r2SCAN with HSE06 band edges gives a H interstitial defect in La4Si2O7S3 (I41/amd) (under the most favorable growth conditions for the defect) an energy of defect formation with the Fermi level at the gap centre of 1.10 eV. r2SCAN+rVV10 with HSE06 band edges gives a F dopant on a Te site in HgCdTe2 (Pmn21) (2a site, fractional coordinates 0, 0.42, 0.87, growth limit where the defect forms most readily) an energy of defect formation with the Fermi level at the gap centre of 1.26 eV. r2SCAN+rVV10 with HSE06 band edges gives a Si dopant on an Al site in CaAl2Te4 (P4/nbm) (Wyckoff 2c, x = 0.75, y = 0.25, z = 0, in the chemical potential limit that most favors the defect) an energy of defect formation with the Fermi level at the gap centre of 0.48 eV. r2SCAN+rVV10 with HSE06 band edges gives the Cu self-interstitial in Cu2ZrTe3 (C2/m) (under the most favorable growth conditions for the defect) an energy of defect formation with the Fermi level at the gap centre of 0.70 eV. r2SCAN with HSE06 band edges predicts that the Al self-interstitial in LaAlO3 (Cmcm) (under the most favorable growth conditions for the defect) (remark: further charges may be stable) has an energy of defect formation with the Fermi level at the gap centre of -1.06 eV. r2SCAN with HSE06 band edges predicts that a N dopant on an O site in Bi2(SeO3)3 (P21/c) (Wyckoff site 4e at 0.49, 0.03, 0.3, growth conditions giving the lowest defect formation energy) has an energy of defect formation with the Fermi level at the gap centre of 3.15 eV. r2SCAN with HSE06 band edges predicts that an As-on-Se antisite defect in ZnAlAsSe (R3m) (under the most favorable growth conditions for the defect) has an energy of defect formation with the Fermi level at the gap centre of 0.00 eV. r2SCAN+rVV10 with HSE06 band edges predicts that a Si dopant on a N site in C8H8Cu2N8 (P21/c) (4e site (0.32, 0.04, 0.6), in equilibrium with the decomposition products of the host) has an energy of defect formation with the Fermi level at the gap centre of 4.39 eV. r2SCAN+rVV10 with HSE06 band edges gives O on S's site in Nb2S9 (P-1) (site 2i at 0.44 0.74 0.89, in the growth that favours it most) (remark: further charges may be stable) an energy of defect formation with the Fermi level at the gap centre of 1.62 eV. r2SCAN+rVV10 with HSE06 band edges gives a Cu interstitial defect in PdSe2O5 (C2/c) (in equilibrium with the host's decomposition products) (remark: further charges may be stable) an energy of defect formation with the Fermi level at the gap centre of 2.01 eV. r2SCAN with HSE06 band edges gives a Ca dopant on a Na site in Na4AgF5 (Immm) (Wyckoff position 4i (0, 0, 0.2), at the chemical potential limit that most favours the defect) (remark: further charges may be stable) an energy of defect formation with the Fermi level at the gap centre of 2.26 eV. r2SCAN+rVV10 with HSE06 band edges predicts that a F dopant on a Se site in CdZnSe2 (R3m) (3a site, fractional coordinates 0, 0, 0.62, growth limit where the defect forms most readily) has an energy of defect formation with the Fermi level at the gap centre of 0.47 eV.